Computed values

According to r2SCAN+rVV10, PtP<sub>4</sub>F<sub>12</sub> (I-43m, no. 217) has a unit cell volume (Z = 2) of 516.8 Å³.
According to HSE06, Sc<sub>4</sub>CoRu<sub>3</sub>C<sub>8</sub> (I-42m, no. 121) has a conventional cell volume of 355.3 Å³, a number of atoms in the cell of 32 and a volume per atom of 11.10 Å³.
At the SevenNet-l3i5 (machine-learned potential) level, Mg6As2BiSb (Fmm2) shows a unit cell volume of 1099 Å³, a number of atoms in the cell of 40 and a volume per atom of 27.49 Å³.
According to LDA, GaSe (P-6m2, no. 187) has a cell volume of 187.6 Å³, a number of formula units Z of 4 and a volume per atom of 23.45 Å³.